Crystal & Space group & Functional & Result \\
\hline
Pd₅B & P2₁/c, monoclinic & r²SCAN & unit cell volume 331.9 Å³; number of formula units Z 4; volume per atom 13.83 Å³ \\
CoZr₄N₄ & P4/nmm, tetragonal & r²SCAN & cell volume (Z = 2) 217.6 Å³; volume per atom 12.09 Å³ \\
Y₂In₂Se₅ & P3m1, trigonal & r2SCAN+rVV10 & conventional cell volume (Z = 1) 249.5 Å³ \\
K5AgSe3 & P-62m & PET-MAD-S 1.6 (machine-learned potential) & cell volume V (9 atoms) 327.0 Å³ \\
Sc₆WO₁₂ & R3̄, rhombohedral & r²SCAN & unit-cell volume (hexagonal axes, 57 atoms) 645.2 Å³; volume per atom 11.32 Å³ \\
Nb & Cccm, orthorhombic & PET-OMat-S (machine-learned potential) & unit cell volume 225.2 Å³; number of atoms in the cell 12 \\
KSbI₄ & C2/m, monoclinic & PBEsol+D3 & volume of the unit cell (12 atoms) 465.1 Å³ \\
Fe₅Si₃ & I4/mcm, tetragonal & r²SCAN & unit cell volume (32 atoms) 362.2 Å³; volume per atom 11.32 Å³ \\
quadruple perovskite GdCu₃Fe₄O₁₂ & - & r2SCAN+U & volume of the unit cell (Z = 2) 402.4 Å³ \\
pyrochlore La₂Zr₂O₇ & - & PET-MAD-S 1.6 (machine-learned potential) & cell volume V (Z = 8) 1259 Å³; volume per atom 14.30 Å³ \\
GaAlPAs & Pmm2, orthorhombic & GGA-PBEsol & unit cell volume (4 atoms) 86.03 Å³ \\
AgCuInGaSe₄ & I4̄, tetragonal & r2SCAN+rVV10 & cell volume 389.4 Å³; number of formula units Z 2 \\